Calculated properties

crystal; symmetry; functional; remark; result
Ag2 Au1 Cu1; P4/mmm, No. 123; EAM (force field); -; unit cell volume (Z = 1) 63.10 Å³
Ga1 N1; -; PET-OMat-S (machine-learned potential); -; "unit cell volume 47.02 Å³; number of formula units Z 2"
SiGe; Pmma; GFN1-xTB (tight binding); -; "unit cell volume 92.42 Å³; number of formula units Z 2"
Cr1 N2 Nb1; P-6m2, No. 187; DFT (PBEsol); not the ground state; "unit cell volume 37.24 Å³; number of atoms in the cell 4"